Within r²SCAN, against HSE06's band edges, Se in an interstitial position (Se(i)) in La3Ga5O12 (Ia-3d, No. 230) is found to have a donor CTL below the CB minimum of 2.47 eV, a defect acceptor level above the valence band edge of 3.65 eV and a deepest defect level measured from the nearest band edge of 2.31 eV.
Br in an interstitial position (Br(i)) in PdGe64 (R-3m, No. 166) was studied in a hydrogen-like model (on r²SCAN's band mass) (remark: a hydrogen-like estimate), where its donor CTL below the CB minimum equals 0.00 eV and its deepest defect level measured from the nearest band edge equals 0.00 eV.
Within a hydrogen-like model (on r²SCAN+rVV10's band mass), interstitial Na in AgGaTeSe (I212121) (remark: a hydrogen-like estimate) is found to have a donor CTL below the CB minimum of 0.01 eV and a deepest defect level measured from the nearest band edge of 0.01 eV.
P on S's site in Li3Zn4In2AlS10 (P1) was studied in r²SCAN+rVV10, against HSE06's band edges, where its donor CTL below the CB minimum equals 2.64 eV, its acceptor transition level of the dopant relative to the valence-band maximum equals 0.68 eV and its deepest defect level measured from the nearest band edge equals 0.68 eV.
Within r²SCAN, against HSE06's band edges, In on Ti's site in TiV2O7 (Pa-3) is found to have a donor CTL below the CB minimum of 2.60 eV, a defect acceptor level above the valence band edge of 0.83 eV, a deepest defect level measured from the nearest band edge of 0.83 eV, a photon energy ħω_max at the maximum of the defect emission band of 1.95 eV and a classical capture barrier height in the configuration coordinate diagram of 1.12 eV.
A vanadium substitutional on Mo in CaMo2O7 (P21, No. 4) was studied in r²SCAN, against HSE06's band edges, where its donor CTL below the CB minimum equals 3.30 eV, its defect acceptor level above the valence band edge equals 1.80 eV and its deepest defect level measured from the nearest band edge equals 1.80 eV.